Simulation summary

Ta5W2 [R-3m] by r2SCAN meta-GGA => absorption of a small sphere in water (400 to 700 nm) 14 μm²/μm³, absorption of a small sphere in water (700 to 1350 nm) 5.5 μm²/μm³
AlGa9In2 [P4/mmm] by r2SCAN meta-GGA => absorption of a small sphere in water (400 to 700 nm) 3.2 μm²/μm³, absorption of a small sphere in water (700 to 1350 nm) 0.86 μm²/μm³
BaMgOSr2 [P4/mmm] by r2SCAN+rVV10 => absorption of a small sphere in water (400 to 700 nm) 32 μm²/μm³, absorption of a small sphere in water (700 to 1350 nm) 14 μm²/μm³
Ru3VY2 [P6_3/mmc] by r2SCAN meta-GGA => absorption of a small sphere in water (400 to 700 nm) 11 μm²/μm³, absorption of a small sphere in water (700 to 1350 nm) 3.2 μm²/μm³
AuCo2Ti [P4/mmm] by r2SCAN meta-GGA => absorption of a small sphere in water (400 to 700 nm) 8.0 μm²/μm³, absorption of a small sphere in water (700 to 1350 nm) 1.9 μm²/μm³
MgPd2Zn [P4/mmm] by r2SCAN meta-GGA => absorption of a small sphere in water (400 to 700 nm) 26 μm²/μm³, absorption of a small sphere in water (700 to 1350 nm) 4.3 μm²/μm³
Ga4Ge4La3 [Immm] by r2SCAN meta-GGA => absorption of a small sphere in water (400 to 700 nm) 15 μm²/μm³, absorption of a small sphere in water (700 to 1350 nm) 4.4 μm²/μm³
B2MnRh5Sc2 [P4/mbm] by r2SCAN meta-GGA => absorption of a small sphere in water (400 to 700 nm) 14 μm²/μm³, absorption of a small sphere in water (700 to 1350 nm) 4.2 μm²/μm³
Bi2Mg8Rh [C2/m] by r2SCAN meta-GGA => absorption of a small sphere in water (400 to 700 nm) 13 μm²/μm³, absorption of a small sphere in water (700 to 1350 nm) 4.5 μm²/μm³
AsBi2Ca2Sc2 [I4/mmm] by r2SCAN+rVV10 => absorption of a small sphere in water (400 to 700 nm) 12 μm²/μm³, absorption of a small sphere in water (700 to 1350 nm) 5.1 μm²/μm³
CuLa2Ru2 [Immm] by r2SCAN meta-GGA => absorption of a small sphere in water (400 to 700 nm) 11 μm²/μm³, absorption of a small sphere in water (700 to 1350 nm) 4.5 μm²/μm³
Mg2Ag9Al4 [P-3m1] by r2SCAN meta-GGA => absorption of a small sphere in water (400 to 700 nm) 15 μm²/μm³, absorption of a small sphere in water (700 to 1350 nm) 4.3 μm²/μm³
Cu2GaSc2 [Immm] by r2SCAN meta-GGA => absorption of a small sphere in water (400 to 700 nm) 25 μm²/μm³, absorption of a small sphere in water (700 to 1350 nm) 4.9 μm²/μm³
Ti6SiN4 [Cmcm] by r2SCAN meta-GGA => absorption of a small sphere in water (400 to 700 nm) 20 μm²/μm³, absorption of a small sphere in water (700 to 1350 nm) 4.9 μm²/μm³
BaGaRh2Sn [I4mm] by r2SCAN meta-GGA => absorption of a small sphere in water (400 to 700 nm) 20 μm²/μm³, absorption of a small sphere in water (700 to 1350 nm) 7.0 μm²/μm³
InSc2Se [R3m] by r2SCAN meta-GGA => absorption of a small sphere in water (400 to 700 nm) 22 μm²/μm³, absorption of a small sphere in water (700 to 1350 nm) 6.8 μm²/μm³